Simulation summary

Compound	Space group	System	Functional	Remark	Result
Ge3N4	P31c	C on N's site, site 2a at 0 0 0.3	hybrid DFT (HSE06)	-	trap level E_t − E_v (+/0) 1.90 eV; donor ionization energy (+/0) 1.90 eV; acceptor ionization energy (0/−) 2.18 eV; trap depth E_c − E_t (0/−) 1.61 eV
Sr2PO3N	Pnma	O vacancy, site 8d at 0.23 0.53 0.33	hybrid DFT (HSE06)	further charges may be stable	trap level E_t − E_v (2+/+) 1.43 eV; trap depth E_c − E_t (2+/+) 3.82 eV; trap level E_t − E_v (+/0) 1.70 eV; donor ionization energy (+/0) 3.55 eV; trap level E_t − E_v (0/2−) 4.70 eV; trap depth E_c − E_t (0/2−) 0.55 eV
Sr4Hf3SnO12	P-1	substitutional aluminum impurity at the hafnium site, site 1a at 0 0 0	r²SCAN with HSE06 band edges	further charges may be stable	acceptor ionization energy (0/−) 1.12 eV; trap depth E_c − E_t (0/−) 4.81 eV
CsLiHgTe2	I-4m2	substitutional nitrogen impurity at the tellurium site	hybrid DFT (HSE06)	-	acceptor ionization energy (0/−) 1.13 eV; trap depth E_c − E_t (0/−) 0.38 eV